Calculated properties

* AgCuMnSiTe4 [I-4]: DFT-PBEsol unit cell volume (Z = 2) 443.5 Å³
* Hf2NiSi2 [P4/mbm]: HISS cell volume (10 atoms) 154.2 Å³
* AlAs2In3N2 [Pm]: DFT-PBEsol unit-cell volume 176.8 Å³, number of formula units Z 1
* N2SrTi [P4/nmm]: DFT-HSE06 unit cell volume (Z = 2) 115.0 Å³
* NbPt2 [I4/mmm]: optB86b-vdW conventional cell volume 97.44 Å³, number of atoms in the cell 6
* Ag2GeHgS2Te2 [Fmm2]: DFT (LDA) cell volume (32 atoms) 833.2 Å³, volume per atom 26.04 Å³
* AsLa3S3 [P2_13]: DFT-r2SCAN cell volume V (Z = 4) 698.3 Å³
* SSe2Sn3TaTe5 [Pm]: rev-vdW-DF2 unit cell volume (12 atoms) 346.9 Å³
* NbSi4Ta [Cm]: DFT-PBEsol cell volume V 190.3 Å³, number of formula units Z 2
* CrMn2GeN [I4/mcm]: DFT-r2SCAN volume of the conventional unit cell (20 atoms) 254.6 Å³
* Al2Cr3Mn [P4mm]: DFT-HSE06 unit-cell volume 71.50 Å³, number of formula units Z 1, volume per atom 11.92 Å³
* Sr(N3)2 [Fddd]: DFT-r2SCAN unit cell volume (Z = 8) 835.0 Å³
* MoSe4Ti [P-6m2]: GFN1-xTB (tight binding) (remark: doubtful: it relaxed to a cell whose proportions differ from the given one's by over 8%) cell volume 119.1 Å³, number of formula units Z 1
* BIr3Y [Pm-3m]: DFT-r2SCAN volume of the unit cell (Z = 1) 74.05 Å³
* Se4SnTi [P3m1]: r²SCAN+rVV10 unit cell volume 147.5 Å³, number of formula units Z 1
* FePtRe2 [P-6m2]: DFT-r2SCAN cell volume 56.44 Å³, number of formula units Z 1
* BaSr3Ga4Si4 [P-6m2]: PET-OMAD-S (machine-learned potential) cell volume 286.2 Å³, number of atoms in the cell 12
* Co4Fe5Si3 [P-3m1]: DFT-r2SCAN volume of the unit cell (Z = 1) 129.7 Å³
* Ta5WRu6 [Immm]: HSEsol unit cell volume (24 atoms) 363.9 Å³
* Al2Ga3P5 [R3m]: GFN1-xTB (tight binding) conventional cell volume (hexagonal axes) 661.1 Å³, number of formula units Z 3, volume per atom 22.04 Å³
* Ge2PbSi2Sn [P1]: PET-MAD-S 1.6 (machine-learned potential) volume of the conventional unit cell 157.5 Å³, number of atoms in the cell 6, volume per atom 26.26 Å³
* YNiSi [P-6m2]: DFT-r2SCAN unit cell volume (Z = 1) 54.57 Å³
* Be4CuZn [F-43m]: DFT-PBEsol unit cell volume (Z = 4) 219.2 Å³
* Cl6CuNb [P3]: r²SCAN+D4 volume of the conventional unit cell (8 atoms) 196.9 Å³, volume per atom 24.61 Å³
* Ca3Ag3AsP2 [P-62m]: DFT-PBEsol cell volume 353.1 Å³, number of atoms in the cell 18, volume per atom 19.61 Å³
* BaAuPb3 [P4/nmm]: DFT-r2SCAN unit cell volume (10 atoms) 320.9 Å³
* CoGe3Y2 [Pmm2]: DFT-r2SCAN volume of the conventional unit cell (6 atoms) 118.9 Å³, volume per atom 19.82 Å³
* Ga6NP2As3 [P3m1]: GFN1-xTB (tight binding) volume of the unit cell (Z = 1) 259.3 Å³, volume per atom 21.61 Å³
* Cs4Na2PSb [P-6m2]: r²SCAN0 unit-cell volume 334.1 Å³, number of formula units Z 1, volume per atom 41.77 Å³
* GeHgS [Pmn2_1]: DFT-r2SCAN volume of the unit cell 152.5 Å³, number of atoms in the cell 6, volume per atom 25.41 Å³
* chalcopyrite AgInSe2 [I-42d]: DFT-HSE06 volume of the conventional unit cell 452.5 Å³, number of formula units Z 4
* orthorhombic GeS [Pnma]: DFT-PBE cell volume V 176.7 Å³, number of formula units Z 4